Calculated properties

With a photovoltaic cell's simulation (drift-diffusion, with HSE06's gap and AMSET on r2SCAN's bands), we obtain for GaTe3Y in No. 36 a laser power converter efficiency at a wavelength of 520 nm of 14.7 %, a FF under 520 nm laser irradiation of 73 %, a short-circuit responsivity under a 520 nm laser of 404 mA/W and a PV cell open circuit voltage under laser light (λ = 520 nm) of 0.50 V.